First-principles data

Pb2O3 [No. 14] by MACE-MPA-0 (machine-learned potential) => conventional cell volume (Z = 4) 327.9 Å³